DFT results

r²SCAN run on CuYGeSe3 (Cmcm) finished: E_hull = 146 meV/atom, atomization energy per atom = 4.17 eV atom⁻¹, density = 5.43 g/cc
r²SCAN run on Np2CdCuO8 (Cmmm) finished: E_hull = 44 meV/atom, atomization energy per atom = 5.35 eV atom⁻¹, density = 8.28 g/cc, formation energy with SOC = -2.356 eV atom⁻¹